Computed values

AgIn₂SbTe₂ [#119] by r2SCAN+rVV10 -> isochoric heat capacity (50 K) 76.2 J/(mol K), isochoric heat capacity (100 K) 119.4 J/(mol K), isochoric heat capacity (200 K) 141.0 J/(mol K), isochoric heat capacity (298 K) 145.8 J/(mol K), isochoric heat capacity (600 K) 148.8 J/(mol K), isochoric heat capacity (1000 K) 149.4 J/(mol K)
Bi₆NbO₁₂ [#148] by r²SCAN -> energy above hull 47 meV/atom, cohesive energy 4.39 eV/atom, states at Fermi level 0.50 per eV per atom, unenhanced Sommerfeld coefficient 22.6 mJ/(mol K²), density 8.78 g/cm³, formation energy with spin-orbit coupling -1.391 eV/atom
ScMgNb [P4/nmm] by r²SCAN -> energy above hull 26 meV/atom, cohesive energy 4.06 eV/atom, states at Fermi level 0.70 per eV per atom, unenhanced Sommerfeld coefficient 4.92 mJ/(mol K²), density 4.14 g/cm³
Ag₉In₄ with 7 of 36 Ag atoms replaced by Pt and 3 of 16 In atoms by Zn by r²SCAN (remark: it fails the test of stability) -> volume change on forming from the elements -4.86 %, heat of formation -0.165 eV/atom, energy above competing phases 0.080 eV/atom